First-principles data

Compound  Functional  Result
face-centered cubic Cs  DFT (PBE)  unit cell volume (4 atoms) 471.7 Å³; volume per atom 117.9 Å³
Heusler Ru$_{2}$TiSi  revPBE  conventional cell volume 218.1 Å³; number of formula units Z 4